Calculated properties

Task: estimate the revPBE result for orthorhombic BaCO3 (Pnma).
Answer: conventional cell volume (Z = 4) 328.6 Å³

Task: estimate the r2SCAN result for VNbMo6 (Amm2).
Answer: unit cell volume 249.3 Å³ and number of atoms in the cell 16

Task: estimate the r2SCAN+rVV10 result for ordered YTe0.5Se0.5 (P6_3/mmc).
Answer: cell volume V (8 atoms) 209.1 Å³

Task: estimate the r2SCAN+rVV10 result for KLiAg2I4 (I222).
Answer: cell volume V 543.5 Å³, number of formula units Z 2 and volume per atom 33.97 Å³

Q: What does r2SCAN give for LuP2O2N3 (Pnma)?
A: The unit cell volume (32 atoms) is 378.6 Å³.

Task: estimate the PET-OMAD-S+D3(BJ) (machine-learned potential) result for Sr2ZnWO6 (Fm-3m).
Answer: volume of the conventional unit cell (40 atoms) 488.1 Å³

Q: What does r2SCAN give for Sc4GeTe3 (P6_3/mmc)?
A: The unit cell volume is 392.8 Å³, the number of formula units Z is 2 and the volume per atom is 24.55 Å³.

Task: estimate the PBEsol result for ordered CdS0.2Se0.4Te0.4 (Imm2).
Answer: cell volume V 474.3 Å³, number of atoms in the cell 20 and volume per atom 23.72 Å³

Q: What does r2SCAN give for Co2Si3 (P-4c2)?
A: The unit cell volume is 238.6 Å³ and the number of formula units Z is 4.

Q: What does r2SCAN+D4 give for SiHBr3 (P6_3)?
A: The unit-cell volume is 301.8 Å³ and the number of atoms in the cell is 10.

Q: What does r2SCAN give for Mn3Pt12Sb (P4/mmm)?
A: The cell volume V (16 atoms) is 245.9 Å³.

Task: estimate the LDA result for Mg2Au3Ag4 (C2/m).
Answer: conventional cell volume 297.0 Å³, number of atoms in the cell 18 and volume per atom 16.50 Å³

Q: What does r2SCAN give for Zr8C7Te2 (P-3m1)?
A: The cell volume V is 267.2 Å³ and the number of atoms in the cell is 17.

Task: estimate the r2SCAN+rVV10 result for Cs2RbTlO3 (C2/m).
Answer: cell volume 677.6 Å³ and number of atoms in the cell 28

Q: What does PBE+D3(BJ) give for IrPtO4 (P-3m1)?
A: The unit-cell volume (Z = 1) is 71.64 Å³.

Task: estimate the PBE+D4 result for Ga3SbAs2 (P3m1).
Answer: cell volume (Z = 1) 149.7 Å³ and volume per atom 24.94 Å³

Task: estimate the SCAN result for hexagonal Na3Sb (P6_3/mmc).
Answer: unit cell volume (8 atoms) 230.3 Å³

Q: What does r2SCAN give for CaY4Mg5 (P4/mmm)?
A: The volume of the conventional unit cell (Z = 1) is 284.0 Å³ and the volume per atom is 28.40 Å³.

Q: What does r2SCAN give for Ag2Cr3NbS8 (P222_1)?
A: The unit cell volume is 540.1 Å³ and the number of formula units Z is 2.

Task: estimate the r2SCAN result for FeNiRh4S8 (F-43m).
Answer: unit-cell volume (Z = 4) 894.8 Å³

Task: estimate the PBEsol result for PtNiGeSi (Pmc2_1).
Answer: volume of the conventional unit cell (8 atoms) 111.9 Å³

Task: estimate the LDA result for CaZn2P2 (P-3m1).
Answer: volume of the unit cell 90.12 Å³ and number of formula units Z 1

Q: What does optPBE-vdW give for YLu3S8 (P1)?
A: The unit cell volume (12 atoms) is 268.3 Å³.

Q: What does r2SCAN give for LiBe4N3 (Cmcm)?
A: The conventional cell volume (Z = 4) is 252.8 Å³.